With DFT-r2SCAN, we obtain for Co15Ni2Pd (P-31m) a unit cell volume (18 atoms) of 198.4 Å³.

Calculations on HgCN2 (R-3m) with PET-OMAD-S (machine-learned potential) yield a unit cell volume (hexagonal axes, Z = 3) of 166.6 Å³.

Calculations on LaPd4Au2 (I4/mmm) with DFT-r2SCAN yield a unit cell volume of 255.6 Å³ and a number of formula units Z of 2.

Calculations on Ba2N (P4/nmm) with DFT-PBEsol yield a unit cell volume (Z = 2) of 255.8 Å³.

Calculations on BaLaAgSe3 (Cmcm) with r2SCAN+rVV10 yield a unit cell volume of 686.6 Å³, a number of formula units Z of 4 and a volume per atom of 28.61 Å³.

With OFR2, we obtain for CdY2ScC (P4/mmm) a unit cell volume of 108.9 Å³, a number of formula units Z of 1 and a volume per atom of 21.77 Å³.

With DFT-r2SCAN, we obtain for ZnNiF6 (R-3) a unit cell volume (hexagonal axes) of 265.7 Å³ and a number of formula units Z of 3.

Calculations on Mg2InN (R-3m) with DFT-HSE06 yield a unit cell volume (hexagonal axes, 12 atoms) of 205.2 Å³.